formula & space group & system & method & remark & result & experimental value \\
\hline
NiSi(BO3)2 & R-3 & - & r²SCAN+U & - & shear modulus 126 GPa; Young's modulus 314 GPa & - \\
tetragonal W2ZrTa3 & P4/mmm, no. 123 & +1% uniaxial strain along [001] & HSE06 & - & density of states within about 0.2 eV of the Fermi level 0.785 states/eV per atom; energy relative to the unstrained cell 1.029 meV/atom; uniaxial stress, positive in tension 1.740 GPa & - \\
monoclinic UCs2O2Cl4 & C2/m, no. 12 & - & r²SCAN+rVV10 & - & energy above hull 0.0 meV/atom; cohesive energy 4.65 eV/atom; density 4.41 g/cm³; formation energy with spin-orbit coupling -2.605 eV/atom & - \\
orthorhombic Pt5LaSi2 & Immm, no. 71 & - & r2SCAN & - & volume 17.1 Å³/atom & - \\
cubic KB6 & Pm-3m, no. 221 & - & r2SCAN & - & lattice constant a 4.211 Å & a = 4.233 Å (cubic) \\
orthorhombic SmK3Sb2 & Cmce, no. 64 & no spin & r²SCAN+rVV10 & - & volume 41.4 Å³/atom & - \\
monoclinic Sn4Cu2Y3 & C2/m, no. 12 & - & r2SCAN & - & states at the Fermi level 0.39 per eV per atom & - \\
Rh(111)/ZrO2(100) (polar orthorhombic hafnia structure) interface & - & - & r²SCAN+rVV10 & - & spacing 1.69 Å & - \\
tetragonal CrIn2O6 & I-42m, no. 121 & - & r2SCAN & - & hole mass (harmonic mean over directions) 1.710 m_e; shear modulus (Hill average) 48.66 GPa; Young's modulus (Hill average) 132.1 GPa; elastic constant C11 207.0 GPa; elastic constant C12 141.0 GPa & - \\
Sr3Al2Sn0.5Si1.5 & Immm & random alloy & r2SCAN & - & volume 28.9 Å³/atom & - \\
tetragonal TiGeO4 & I-4m2, no. 119 & +2.4% biaxial strain in the (001) plane, other dimensions held & PBEsol & doubtful & mean electron effective mass 1.08 m_e & - \\
monoclinic Zr6Rb2O13 & C2/m, no. 12 & - & r²SCAN shifted to the HSE06 gap & - & refractive index at long wavelengths 1.88; electronic permittivity 3.54; refractive index at 589 nm 1.91; birefringence at long wavelengths 0.075; birefringence at 589 nm 0.080; Abbe number 40 & - \\